When Y₂Pt₂In in Immm, No. 71 is calculated with DFT-HSE06, the unit cell volume (10 atoms) is 219.3 Å³ and the volume per atom is 21.93 Å³.

We ran DFT-PBEsol on Ca₂RuGa₃ in P6₃/mmc, No. 194 and found that its unit cell volume (Z = 2) is 224.2 Å³.

We ran r2SCAN+rVV10 on KCuSnCl₆ in P-31c, No. 163 and found that its unit cell volume is 484.2 Å³ and its number of formula units Z is 2.

We ran DFT-HSE06 on Ca₂P₂O₇ in C2/m, No. 12 and found that its unit cell volume is 289.0 Å³ and its number of formula units Z is 2.

We ran PET-OMat-S (machine-learned potential) on LuBiV₂O₈ in I-4, No. 82 and found that its unit cell volume is 296.5 Å³ and its number of atoms in the cell is 24.

When KIn₂GaI₄ in P2/m, No. 10 is calculated with DFT-r2SCAN, the unit cell volume (Z = 1) is 331.7 Å³.

When Ba₃NaTa₄Ir₄ in I4mm, No. 107 is calculated with SG4, the unit cell volume is 612.9 Å³ and the number of formula units Z is 2.

When Ga2PSb in Pmn21 is calculated with PET-OMAD-S (machine-learned potential), the unit cell volume is 191.1 Å³ and the number of formula units Z is 2.

We ran r2SCAN+rVV10 on GaRuCl₇ in P-1, No. 2 and found that its unit cell volume is 432.9 Å³ and its number of formula units Z is 2.

When PtRuNiSi₃ in Pm, No. 6 is calculated with DFT-r2SCAN, the unit cell volume (12 atoms) is 155.8 Å³.

We ran DFT-PBEsol on Pb₄CdSe₂Te₃ in R3m, No. 160 and found that its unit cell volume (hexagonal axes) is 899.9 Å³, its number of atoms in the cell is 30 and its volume per atom is 30.00 Å³.

When BaAl₂SnO₆ in R32, No. 155 is calculated with rigid-ion Morse (force field), the unit cell volume (hexagonal axes, 30 atoms) is 331.8 Å³.

When Lu₂Sc₂S₃O₄ in Amm2, No. 38 is calculated with DFT-r2SCAN, the unit cell volume is 329.4 Å³, the number of atoms in the cell is 22 and the volume per atom is 14.97 Å³.

When CmN in Fm-3m, No. 225 is calculated with DFT-r2SCAN, the unit cell volume is 127.8 Å³ and the number of atoms in the cell is 8.

When V₅WRu₄ in P4/mmm, No. 123 is calculated with rev-vdW-DF2, the unit cell volume is 135.6 Å³ and the number of atoms in the cell is 10.

We ran r2SCAN+U on LiTiWO4 in P4122 and found that its unit cell volume (28 atoms) is 314.7 Å³ and its volume per atom is 11.24 Å³.

When Ga₂Al₂N₃P in R3m, No. 160 is calculated with SevenNet-l3i5 (machine-learned potential), the unit cell volume (hexagonal axes, Z = 3) is 306.0 Å³.

We ran r2SCAN+U on SrCo₂GeO₆ in R-3, No. 148 and found that its unit cell volume (hexagonal axes, Z = 3) is 366.3 Å³.

We ran DFT-r2SCAN on matlockite-type SrBrF and found that its unit cell volume is 131.6 Å³ and its number of formula units Z is 2.

We ran DFT-r2SCAN on Cs₄TlBi₃ in Pmm2, No. 25 and found that its unit cell volume (Z = 1) is 418.9 Å³.

We ran DFT-PBEsol on Ag₂SiAs₂ in I-42d, No. 122 and found that its unit cell volume is 400.7 Å³, its number of formula units Z is 4 and its volume per atom is 20.03 Å³.

When Au₂Ga₂Sn in P-3m1, No. 164 is calculated with DFT (LDA), the unit cell volume is 100.2 Å³, the number of formula units Z is 1 and the volume per atom is 20.03 Å³.

When InAlSe₃ in C2/m, No. 12 is calculated with DFT-PBEsol, the unit cell volume (Z = 4) is 478.9 Å³.

We ran PBE+U on CsK₂V₈O₁₇ in Cm, No. 8 and found that its unit cell volume (Z = 2) is 752.1 Å³.